Q: What does GGA-PBEsol give for Rh<sub>3</sub>Cu<sub>3</sub>Ni<sub>2</sub> (Amm2, #38)?
A: The avg. distance from Cu to its 12 NNs is 2.577 angstrom.